{"compound": "TmAuGe", "space_group": "P6_3mc", "method": "HSE", "remark": "doubtful", "unit cell volume [Å³]": 122.1, "number of atoms in the cell": 6}
{"compound": "Rb3LuGe3O9", "space_group": "P1", "method": "r²SCAN", "unit cell volume (16 atoms) [Å³]": 271.4}